AlCu$_{4}$Pt$_{3}$ (R3m) / r²SCAN / unit cell volume (hexagonal axes, Z = 3) 324.4 Å³
anti-Th3P4-type Bi$_{3}$La$_{4}$ / r²SCAN / unit cell volume (28 atoms) 975.8 Å³
CoKMnS$_{3}$ (P2$_{1}$/m) / r²SCAN / cell volume V (12 atoms) 269.0 Å³
As$_{7}$Re$_{3}$ (Im-3m) / r²SCAN / cell volume 680.0 Å³ / number of formula units Z 4